{"formula": "orthorhombic RbTiCl4", "sg": "#63", "xc": "r2SCAN+U", "calculated band gap [eV]": 1.8}
{"formula": "monoclinic niobium dioxychloride (NbO2Cl)", "sg": "#11", "xc": "HSE06", "calculated band gap [eV]": 3.5}